Simulation summary

[HSEsol] HgBeGe₂As₄ (I-42m): cell volume = 346.9 Å³, number of atoms in the cell = 16
[HSE] zinc molybdenum oxide ZnMoO₂ (R-3m): cell volume (hexagonal axes, 12 atoms) = 140.9 Å³
[r²SCAN] CuSbF₅ (P2₁): cell volume (14 atoms) = 220.4 Å³
[r²SCAN] HfTiO4 (P2/c): cell volume = 132.8 Å³, number of atoms in the cell = 12, volume per atom = 11.07 Å³
[r²SCAN] NbMo₂ intermetallic (P-3m1): cell volume (3 atoms) = 48.94 Å³, volume per atom = 16.31 Å³
[r²SCAN] lithium calcium tantalum oxide Li₃CaTaO₅ (P1): cell volume (Z = 2) = 213.6 Å³
[GGA-PBEsol] Fe₂MnPtNi₄ intermetallic (Pmm2) (remark: not the ground state): cell volume (8 atoms) = 92.38 Å³
[RPBE] NaCl-type BiSc: cell volume = 227.1 Å³, number of formula units Z = 4